DFT results

DFT-r2SCAN predicts that PdAu2Ga8 in C2/m has a reflectance at 450 nm of 72 %, a reflectance at 550 nm of 74 %, a reflectance at 633 nm of 78 % and a reflectance at 650 nm of 78 %. DFT-r2SCAN predicts that YScRhPd in #216 has a reflectance at 450 nm of 33 %, a reflectance at 550 nm of 43 %, a reflectance at 633 nm of 55 % and a reflectance at 650 nm of 56 %. DFT-r2SCAN gives C15 ZrFe2 a reflectance at 450 nm of 53 %, a reflectance at 550 nm of 59 %, a reflectance at 633 nm of 60 % and a reflectance at 650 nm of 61 %. DFT-r2SCAN predicts that Zn9Ga2Al in P4/mmm has a reflectance at 450 nm of 83 %, a reflectance at 550 nm of 77 %, a reflectance at 633 nm of 88 % and a reflectance at 650 nm of 90 %. DFT-r2SCAN gives In2Ga6Al in #65 a reflectance at 450 nm of 85 %, a reflectance at 550 nm of 85 %, a reflectance at 633 nm of 84 % and a reflectance at 650 nm of 84 %. DFT-r2SCAN predicts that Sc2Ag3Ga2 in #65 has a reflectance at 450 nm of 54 %, a reflectance at 550 nm of 57 %, a reflectance at 633 nm of 55 % and a reflectance at 650 nm of 55 %. DFT-r2SCAN gives MgIn4Bi in #63 a reflectance at 450 nm of 83 %, a reflectance at 550 nm of 82 %, a reflectance at 633 nm of 82 % and a reflectance at 650 nm of 82 %. DFT-r2SCAN gives Sr2CaMg6 in P6/mmm a reflectance at 450 nm of 64 %, a reflectance at 550 nm of 67 %, a reflectance at 633 nm of 70 % and a reflectance at 650 nm of 71 %.